* ScPtCd in I4mm: phonons alone in r2SCAN, at 300 K electronic mean free path ℓ at T = 300 K calculated with r²SCAN 6.4 nm
* LaPt5 in P6/mmm: phonons alone in r2SCAN, at 300 K electronic mean free path ℓ at T = 300 K calculated with r²SCAN 5.3 nm
* tetragonal germanium phosphide in I4mm: phonons alone in r2SCAN, at 300 K electronic mean free path ℓ at T = 300 K calculated with r²SCAN 18.0 nm
* Pd3BeH in P4/mmm: phonons alone in r2SCAN, at 300 K electronic mean free path ℓ at T = 300 K calculated with r²SCAN 10.6 nm
* V3BeN in Cmcm: phonons alone in r2SCAN, at 300 K electronic mean free path ℓ at T = 300 K calculated with r²SCAN 3.9 nm
* BaAgSn3 in I4mm: phonons alone in r2SCAN, at 300 K electronic mean free path ℓ at T = 300 K calculated with r²SCAN 11.8 nm
* MgIr4Al3 in Im-3m: phonons alone in r2SCAN, at 300 K electronic mean free path ℓ at T = 300 K calculated with r²SCAN 103.2 nm
* ThCo2B2C in I4/mmm: phonons alone in r2SCAN, at 300 K electronic mean free path ℓ at T = 300 K calculated with r²SCAN 10.0 nm
* Yb2SnGe2 in P4/mbm: phonons alone in r2SCAN, at 300 K electronic mean free path ℓ at T = 300 K calculated with r²SCAN 5.6 nm
* HoScB4 in Pbam: phonons alone in r2SCAN, at 300 K electronic mean free path ℓ at T = 300 K calculated with r²SCAN 4.7 nm
* GaZr2GeTe2 in P-4m2: phonons alone in r2SCAN, at 300 K electronic mean free path ℓ at T = 300 K calculated with r²SCAN 13.0 nm
* TiV4B4P3 in P-6m2: phonons alone in r2SCAN, at 300 K electronic mean free path ℓ at T = 300 K calculated with r²SCAN 10.4 nm
* TiZnAl2 in P4/mmm: phonons alone in r2SCAN, at 300 K electronic mean free path ℓ at T = 300 K calculated with r²SCAN 22.0 nm
* Sc3CdO in Pm-3m: phonons alone in r2SCAN, at 300 K electronic mean free path ℓ at T = 300 K calculated with r²SCAN 9.7 nm
* BaPdPb3 in I4mm: phonons alone in r2SCAN, at 300 K electronic mean free path ℓ at T = 300 K calculated with r²SCAN 7.5 nm
* rock-salt HfC in Fm-3m: phonons alone in r2SCAN, at 300 K electronic mean free path ℓ at T = 300 K calculated with r²SCAN 24.8 nm